DFT results

Crystal & Symmetry & Case & Functional & Remark & Result \\
\hline
Ti4Zn3Al & Pmmm & - & r2SCAN & - & titanium 3d density of states at the Fermi energy per eV per titanium atom 0.73; zinc 3d density of states at the Fermi energy per eV per zinc atom 0.013; aluminum 3p density of states at the Fermi energy per eV per aluminum atom 0.21 \\
Zr2VIn & P4/mmm & - & r2SCAN & - & calculated band-gap energy 0.0 eV \\
HgCd2S3 & Cc & - & r2SCAN+rVV10 & - & E above hull 18 meV per atom; cohesive energy per atom 2.69 eV per atom; ρ 5.72 g/cm³; formation enthalpy with spin-orbit coupling -0.589 eV per atom \\
La2AgN(011) slab & Cmcm & - & r2SCAN & - & vacuum work function 2.8 eV \\
Pt2PdNi6(100) slab & P42/mnm & 3.8-Å-thick slab & optPBE-vdW & doubtful: it includes the strain energy of another functional's geometry & surface energy per unit area 2.2 J/m² \\
HfSeS/MoSe2 heterobilayer & - & - & r2SCAN+rVV10 & - & binding energy E_b 15.41 meV/Å²; separation between the two sheets 3.432 Å; interlayer dipole step 0.032 eV \\
(Bi0.1As0.9)2Te3 & R-3m & randomly substituted solid solution & r2SCAN+rVV10 & - & formation energy 0.0 eV per atom \\
ZrSnPtS6 & Cm & - & DD-r2SCANH+SOC & - & calculated band-gap energy 2.0 eV \\
CsNaIn2I4 & P2/m & - & r2SCAN+rVV10 & - & calculated direct band gap 2.15 eV; calculated fundamental gap including spin–orbit effects 2.04 eV \\
orthorhombic NbO(PO4) & Pnma & - & r2SCAN & - & ρ 3.32 g/cm³; formation energy with respect to competing phases -40 meV per atom; cohesive energy per atom 6.13 eV per atom \\
AgSe & Pbca & - & r2SCAN & - & mean atomic volume 23 Å³ per atom \\
InGa2AlSb4 & Amm2 & - & r2SCAN-L & - & mean atomic volume 31 Å³ per atom \\
In2ZrF6 & C2/m & -1% [100] uniaxial strain & PET-MAD-S 1.6 (machine-learned potential) & - & mean atomic volume 19 Å³ per atom \\
CaAgSn2Te4 & P2/m & - & r2SCAN+rVV10 & - & imaginary dielectric function ε_2 (interband only) at 0.5 eV 15; imaginary dielectric function ε_2 (interband only) at 0.75 eV 14; imaginary dielectric function ε_2 (interband only) at 1 eV 8.6; imaginary dielectric function ε_2 (interband only) at 1.25 eV 6.9; imaginary dielectric function ε_2 (interband only) at 1.5 eV 6.4; imaginary dielectric function ε_2 (interband only) at 2 eV 10 \\
Ba2In3Ga4Sn & C222 & Li-for-Ga substitution (site 2 of 3), 1 of 12 replaced & r2SCAN+D3(BJ)-ATM & doubtful: it includes the strain energy of another functional's geometry & substitutional energy -0.2 eV \\
CuAg2PCl6 & R3 & - & rev-vdW-DF2 & - & calculated band-gap energy 1.3 eV \\